Computed values

formula & symmetry & theory & result \\
\hline
NiIn6 & P4/mmm & MACE-MPA-0 (machine-learned potential) & unit-cell volume (Z = 1) 169.6 Å³ \\
Pb3SnF10 & Pmmm & DFT-LDA & unit-cell volume 186.1 Å³; number of formula units Z 1; volume per atom 13.30 Å³ \\